DFT results

According to r2SCAN shifted to the HSE06 gap, CsLiPu2F8 (P2/m) has a RI at 589 nm (along a) of 1.53, a real part of the refractive index for E ∥ b at 589 nm of 1.55 and a RI (λ = 589 nm, ⊥ ab plane) of 1.56.